At the r²SCAN level, the (001) surface of TiTa5C4 [C2/m] (ending in Ta over C and Ta) shows a workfunction of 4.28 eV. According to r²SCAN, CuRhCoTi [Pmmm, No. 47] has a mean Bader charge on titanium atoms of 1.46 e, a mean Bader charge on cobalt atoms of -0.25 e, a mean Bader charge on rhodium atoms of -0.93 e and a mean Bader charge on copper atoms of -0.29 e.